DFT results

Crystal & Symmetry & Case & Theory & Remark & Result \\
\hline
Sr3LaCr2O8 & #38 & - & r2SCAN+U & - & shear modulus 87.9 GPa; Young's modulus 221 GPa; Poisson ratio 0.26; density ρ 5.75 g/cm3; hydrostatic bulk modulus 151 GPa; AU 0.04 \\
CaHfZrN3 & C2/m & - & DFT (PBEsol) & - & density ρ 7.94 g/cm3; energy above the convex hull of competing phases 11 meV per atom; N(EF) 0.20 per eV per atom \\
monoclinic Sc2O3 & - & interstitial O & r2SCAN with HSE06 band edges & - & zero-phonon transition energy for hole capture by the q = -1 defect 2.73 eV; reorganization energy for hole capture by the q = -1 defect 2.43 eV \\
stannite Cu2CdSnSe4 & - & - & r2SCAN+SOC & The undoped crystal's own electrons and holes change the coefficient by 10 μV/K or more up to 10¹⁹ per cm³ at 300 K, up to 10²⁰ at 600 K and up to 10²⁰ at 900 K, and the second set's often at heavier doping and lower temperature too. Those values, of which some even have their sign reversed, hang on the gap, and on giving electrons and holes the same relaxation time. r2SCAN can close a real gap & σ/τ at zero doping and T = 300 K 0.60 ×10¹⁸ per Ω m s; σ/τ at zero doping and T = 600 K 1.7 ×10¹⁸ per Ω m s; σ/τ at zero doping and T = 900 K 3.3 ×10¹⁸ per Ω m s \\